YZrCu (C2/m, monoclinic) / DFT-r2SCAN / field gradient Vzz (Y): 3.70 ×10²¹ V/m² / field gradient's asymmetry (Y): 0.84 / field gradient Vzz (Zr): 6.53 ×10²¹ V/m² / field gradient's asymmetry (Zr): 0.09 / quadrupole coupling size (Zr): 27.8 MHz / highest NQR line (Zr): 8.33 MHz
Au2AgIn2Sn (P-4m2, tetragonal), -0.75% biaxial strain in the (001) plane / r2SCAN+SOC / density of states within about 0.2 eV of the Fermi level: 0.346 states/eV per atom / mean in-plane stress, positive in tension: -0.320 GPa
In3GaAl4As8 (Pm) / DFT-r2SCAN / lattice constant a: 8.241 Å / lattice constant b: 4.122 Å / lattice constant c: 12.38 Å
Li3MgGe5 (Amm2, orthorhombic) / DFT-r2SCAN / formation energy: -0.09 eV per atom
Pt (001) on top of polar orthorhombic hafnia-type HfO2 (110) / r2SCAN+rVV10 with HSE06 band edges / electron barrier: 3.47 eV; vs measured: Pt on HfO2: Schottky barrier for electrons 3.3 eV (film, from band gap minus valence band offset, XPS)
La/AlN (10-10) / r2SCAN with HSE06 band edges (remark: this method failed its lab check) / electron barrier: 2.55 eV / hole barrier: 3.06 eV
CaAlSiN3 (P21, monoclinic), at 600 K / DFT-r2SCAN / frequency below which heat is carried in 100 nm grains (50%): 122 cm-1 / frequency below which heat is carried in 100 nm grains (90%): 477 cm-1
LuNiO3 (Imma) / DFT-HSE06 / calculated gap of one spin: 3.80 eV
CuIn2AsS2 (I-4m2, tetragonal), at 300 K / DFT-r2SCAN / median free path (heat carriers): 110 nm / median speed (heat carriers): 2.1 km/s / median lifetime (heat carriers): 55 ps
WMoS4 (P-6m2) / rVV10 / lowest optical phonon at the zone centre (negative if imaginary): 26.87 cm⁻¹
a-Se0.82Sb0.18 / r2SCAN+rVV10 (remark: a learned potential made the glass) / harmonic heat capacity (100 K): 0.216 J/(g K) / harmonic heat capacity (150 K): 0.249 J/(g K) / harmonic heat capacity (200 K): 0.264 J/(g K) / harmonic heat capacity (250 K): 0.272 J/(g K) / harmonic heat capacity (300 K): 0.276 J/(g K) / harmonic heat capacity (400 K): 0.281 J/(g K)
CaPb2Te3, (010)-oriented slab, about 10 Å thick, with Ba for the outermost Ca / SCAN+rVV10 / calculated smallest direct gap: 1.259 eV
Y2ZrS5 (Pnma, orthorhombic), at 600 K / DFT-r2SCAN / frequency below which heat is carried (50%): 50 cm-1 / frequency below which heat is carried (90%): 144 cm-1
ScNbPt6 (P4/mmm, tetragonal) / DFT-r2SCAN / volume: 15.7 Å³ per atom
La2GeRuO8 (C2, monoclinic) / DFT-r2SCAN / electrons per atom (filled shells, Ge 4p): 0.9 / band centre from the valence band top (filled shells, Ge 4p): -4.17 eV / electrons per atom (filled shells, Ru 4d): 5.4 / band centre from the valence band top (filled shells, Ru 4d): -5.29 eV / electrons per atom (filled shells, O 2p): 4.8 / band centre from the valence band top (filled shells, O 2p): -2.99 eV
WMo3Te2Se6 (P3m1, trigonal) / r2SCAN+SOC (remark: The undoped crystal's own electrons and holes change the coefficient by 10 μV/K or more up to 10¹⁸ per cm³ at 600 K and up to 10²⁰ at 900 K, and the second set's often at heavier doping and lower temperature too. Those values, of which some even have their sign reversed, hang on the gap, and on giving electrons and holes the same relaxation time. r2SCAN usually makes a gap too narrow. HSE06 gives these bands a gap of 0.83 eV) / undoped Seebeck coefficient (300 K): -119 μV/K / undoped Seebeck coefficient (600 K): -131 μV/K / undoped Seebeck coefficient (900 K): -130 μV/K
Ca5NpN5 (C2/m, monoclinic) / r2SCAN shifted to the HSE06 gap / calculated onset above band gap: 0.09 eV / onset of direct absorption at 10 per μm: 1.87 eV / direct absorption at 589 nm: 6.8 per μm / efficiency of an ideal solar cell 0.5 μm thick by direct absorption: 24.9 %
Ba2Bi2TiNb2O12 (R-3m, rhombohedral) / DFT-HSE06 / magnetic moment: 0.00 μB per atom
Zn4Te3Se (P-43m), N on Se's site, in the growth that favours it most / r2SCAN+rVV10 with HSE06 band edges / formation energy with Fermi level at valence band top (charge 0): 2.52 eV / formation energy with Fermi level at valence band top (charge -1): 2.60 eV
half-Heusler MgAuSn / DFT-r2SCAN / wavelength (dip in reflectance): 560 nm / reflectance (dip in reflectance): 17 %
MgAg2SiS4 (I-42m) / DFT-PBEsol (remark: without LO-TO splitting) / highest zone-center phonon: 496 cm⁻¹
RhPd2In3 (P4/mmm, tetragonal) / DFT-r2SCAN / colour CIELAB (L*): 71 / colour CIELAB (a*): 5 / colour CIELAB (b*): 4 / colour CIELAB (C*): 7
NaRb2TlF6 (R-3, rhombohedral), -2.25% biaxial strain in the (0001) plane, other dimensions held / mBJ / calculated smallest direct gap: 5.969 eV
Li4TaNb3O12 (R3, rhombohedral), titanium-on-tantalum substitution (TiTa), in the growth that favours it most / r2SCAN with HSE06 band edges / formation energy with Fermi level at valence band top (charge 0): 1.92 eV / formation energy with Fermi level at valence band top (charge -1): 2.98 eV
Bi2MoO6 (Cmce, orthorhombic) / DFT-r2SCAN / gap slope with pressure: -30.7 meV/GPa / calculated gap slope with log volume: 3.21 eV / hydrostatic bulk modulus: 104 GPa
TiVN2 (P2/c, monoclinic) / DFT-r2SCAN / bulk modulus: 273 GPa
SrCuMoN3 (P21/c, monoclinic), no spin / DFT-r2SCAN / formation energy: -0.61 eV per atom
KPb2Br5 (I4/mcm) / r2SCAN shifted to the HSE06 gap+SOC / onset of direct absorption at 1 per μm: 3.34 eV / calculated onset above band gap: 0.17 eV / onset of direct absorption at 10 per μm: 3.57 eV / direct absorption at 589 nm: 0.00 per μm / efficiency of an ideal solar cell 0.5 μm thick by direct absorption: 2.1 %
YZr5N4 (C2/m) / DFT-r2SCAN / plasma frequency: 3.04 eV / rms Fermi velocity: 3.80 ×10⁵ m/s / resistivity times mean free path: 21.6 ×10⁻¹⁶ Ω m² / lowest plasma frequency: 2.10 eV / highest plasma frequency: 4.06 eV / resistivity times mean free path along best axis: 12.6 ×10⁻¹⁶ Ω m²
Sr2ZnO3 (C2/c) / DFT-HSE06 / electronic permittivity: 3.50 / refractive index: 1.87 / birefringence: 0.044 / reflectance below the gap: 0.092 / electronic polarisability: 9.81 Å³ per formula unit
Na2RhSbSe4 (P2/m, monoclinic), 1 + 1 superlattice / PET-OMat-S (machine-learned potential) / volume: 23.9 Å³ per atom
fluorite CaF2 (111)/trigonal Er2O2Se (0001) stack / r2SCAN+rVV10 / work of separation: 1.66 J/m² / shortest distance across: 2.25 Å / interface dipole: -0.130 eV